Computed values

When Ba₂Pd₃PtSn₄ [#115] is calculated with r2SCAN, the reflectivity (450 nm) is 38 %, the reflectivity (550 nm) is 62 %, the reflectivity (633 nm) is 63 % and the reflectivity (650 nm) is 64 %.

We ran r2SCAN on HoPtGe2 [Immm] and found that its reflectivity (450 nm) is 47 %, its reflectivity (550 nm) is 47 %, its reflectivity (633 nm) is 50 % and its reflectivity (650 nm) is 50 %.

When NiCu [P63/mmc] is calculated with r2SCAN, the reflectivity (450 nm) is 60 %, the reflectivity (550 nm) is 64 %, the reflectivity (633 nm) is 67 % and the reflectivity (650 nm) is 67 %.

When AgSeS [R3m] is calculated with r2SCAN, the reflectivity (450 nm) is 13 %, the reflectivity (550 nm) is 28 %, the reflectivity (633 nm) is 41 % and the reflectivity (650 nm) is 43 %.